| crystal | symmetry | functional | ε<sub>1</sub> at 633 nm | imaginary permittivity ε″ at 633 nm |
|---|---|---|---|---|
| Rh4Ir3Zn | C2/m | DFT-r2SCAN | -31 | 44 |